First-principles data

formula; space group; case; functional; result
CsN2H6Cl; No. 15; -; r2SCAN+rVV10; "energy above hull 27 meV/atom; cohesive energy 3.30 eV/atom; density 2.56 g/cm³"
Al3GaTe6; No. 1; -; r2SCAN+rVV10 with independent particles and HSE06's gap; "spread of the onset of absorption between polarisations 0.97 eV; electronic permittivity by independent particles 7.67; limiting solar efficiency of a film 500 nm thick 18.9 %; absorption coefficient at 589 nm 0.93 per μm"
PuCrLaO6; No. 163; -; r2SCAN shifted to the HSE06 gap; "refractive index at long wavelengths 2.36; electronic permittivity 5.55; refractive index at 589 nm 3.09; birefringence at long wavelengths 0.392; birefringence at 589 nm 1.065; onset of direct absorption at 1 per μm 2.07 eV"
In3Pd2Ca2; No. 12; -; r2SCAN meta-GGA; "nearest neighbours (Pd–In) 2.74 Å; nearest neighbours (Ca–Pd) 2.94 Å"
In3AgSb2Te2; No. 115; -; PET-MAD-S 1.6 (machine-learned potential); formation energy -0.30 eV/atom
Sn2GeTe3; No. 71; -; r2SCAN+rVV10; "plasmonic quality −ε1/ε2 at 633 nm 0.82; sunlight absorbed by an opaque piece 27 %; daylight through a 10 nm film 10 %; width of hyperbolic range 0.00 eV; mean interband ε2 from 800 to 2500 nm 58"
BiNiLa2; No. 62; neutral nickel vacancy (V_Ni), at the Ni-rich extreme; r2SCAN+rVV10; "unrelaxed formation energy 1.06 eV; change of net moment 0.1 μB"
In2MgTe4; No. 82; electrons; HSE06 with spin–orbit coupling; "highest power factor over relaxation time (300 K) 9.2 ×10¹⁰ W/(m K² s); highest power factor over relaxation time (600 K) 31 ×10¹⁰ W/(m K² s); highest power factor over relaxation time (900 K) 55 ×10¹⁰ W/(m K² s)"